Calculated properties

At the r2SCAN level, La8AgZn2 (C2/m) shows a real relative permittivity (n² − k²) at 633 nm of -13 and an imaginary permittivity ε″ at 633 nm of 24.

According to r2SCAN, La8AuIn2 (C2/m) has a real relative permittivity (n² − k²) at 633 nm of -8.4 and an imaginary permittivity ε″ at 633 nm of 24.

According to r2SCAN, La3N2Cl (P63/mmc) has a real relative permittivity (n² − k²) at 633 nm of -1.4 and an imaginary permittivity ε″ at 633 nm of 2.5.

According to r2SCAN, La2RhAu3Ga4 (P-4m2) has a real relative permittivity (n² − k²) at 633 nm of -3.7 and an imaginary permittivity ε″ at 633 nm of 18.

At the r2SCAN level, Sc2GeAs (R-3m) shows a real relative permittivity (n² − k²) at 633 nm of 0.61 and an imaginary permittivity ε″ at 633 nm of 11.

At the r2SCAN+rVV10 level, La4SnBi2Te (I-4m2) shows a real relative permittivity (n² − k²) at 633 nm of 8.0 and an imaginary permittivity ε″ at 633 nm of 10.

At the r2SCAN+rVV10 level, Ac4Bi2N2S (C2/m) shows a real relative permittivity (n² − k²) at 633 nm of 11 and an imaginary permittivity ε″ at 633 nm of 3.9.

At the r2SCAN level, Ti8C3N (P63mc) shows a real relative permittivity (n² − k²) at 633 nm of -1.2 and an imaginary permittivity ε″ at 633 nm of 16.

At the r2SCAN level, YRh2Ga5 (Immm) shows a real relative permittivity (n² − k²) at 633 nm of -2.6 and an imaginary permittivity ε″ at 633 nm of 18.

According to r2SCAN, Nb3Mo13 (Pm-3m) has a real relative permittivity (n² − k²) at 633 nm of -1.2 and an imaginary permittivity ε″ at 633 nm of 29.

At the r2SCAN level, Ba2AgAl4Si3 (P-4m2) shows a real relative permittivity (n² − k²) at 633 nm of 1.5 and an imaginary permittivity ε″ at 633 nm of 20.

At the r2SCAN+rVV10 level, MgIn2Bi2 (Cm) shows a real relative permittivity (n² − k²) at 633 nm of -1.4 and an imaginary permittivity ε″ at 633 nm of 35.